Computed values

r2SCAN meta-GGA predicts that Ga1 Pd2 Sc3 [#123] has a volumetric mass density of 6.367 g/cm³, a mean nearest-neighbor separation of 2.853 Å, a unit-cell edge length a of 3.354 Å, a c lattice constant of 9.680 Å and an avg. NN distance at the Ga site (14 neighbors) of 3.070 Å. r²SCANh gives HP-Bi2O3 an ε∞ of 5.97, a min. optical phonon freq. (Γ point) of -24 cm-1 and a maximum phonon frequency ω_max at Γ (with NAC) of 630 cm-1. r2SCAN meta-GGA gives Mg1 Sn1 Zn1 [#186] a magnitude of the Zn quadrupole coupling constant of 5.09 MHz, a Zn NQR frequency ν_NQR (highest line) of 1.53 MHz, a Vzz(Sn) of 4.20 ×10²¹ V/m² and a tin electric field gradient (EFG) asymmetry parameter of 0.00. r²SCAN+SOC predicts that Zr2Ta2MoC5 [C2/m] has a N(E) within ~0.4 eV of EF of 0.275 states/eV per atom. r²SCAN+U and HSE06 gives SnV3O9 [Cc] (remark: signs depend on the cell's orientation) a d11 of -2.1 pC/N, a d12 of 0.5 pC/N, a d13 of -0.2 pC/N, a d15 of -0.8 pC/N, a d24 of 0.1 pC/N and a d26 of 0.9 pC/N. r2SCAN meta-GGA gives Sr1 Zn4 [#63] a Sr-4d N(EF) per eV per Sr atom of 1.06 and a Zn-3d N(EF) per eV per Zn atom of 0.007. HSE06+SOC gives electrons in Ba1 N4 Zn1 Zr2 [#63] a Seebeck coefficient S at T = 600 K and doping concentration 1e+18 cm⁻³ of -506 μV K⁻¹, a Seebeck coefficient S at T = 600 K and doping concentration 1e+19 cm⁻³ of -311 μV K⁻¹ and a Seebeck coefficient S at T = 600 K and doping concentration 1e+20 cm⁻³ of -136 μV K⁻¹. DFT-LDA gives Hf1 N4 Ti1 Zr2 [#156] a N(E) within ~0.2 eV of EF of 0.277 states/eV per atom. r²SCAN+rVV10 predicts that C20H20CuN10O8 [#2] has an electron occupation of the 2p subshell per nitrogen atom of 3.3, a mean energy of the filled nitrogen 2p states measured from the valence band edge of -5.78 eV, an electron occupation of the 1s subshell per hydrogen atom of 0.6 and a mean energy of the filled hydrogen 1s states measured from the valence band edge of -6.92 eV. HSE06 hybrid DFT predicts that Cr1 O7 P2 Zn1 [#14] has a maximum absolute local magnetic moment on Cr (atomic-sphere integration) of 3.14 Bohr magnetons. r2SCAN meta-GGA predicts that a-Al0.73Zr0.27O1.64 (remark: a learned potential made the glass) has a total dielectric constant (electronic + ionic) of 13.059. r²SCAN+rVV10 predicts that Fr2 O2 S2 U1 [#12] has a mh* (5° from a) of 1.8 m0, an effective hole mass parallel to b of 3.2 m0 and a valence-band hole effective mass at an angle of 5° to the reciprocal axis c* of 9.2 m0.